First-principles data

## Bi2La3Ca (P-4m2, No. 115)
r²SCAN results
magnon bandwidth W: 301 meV
max. magnon speed: 46 km/s

## ScTiGa (P4/nmm)
r²SCAN results
magnon bandwidth W: 409 meV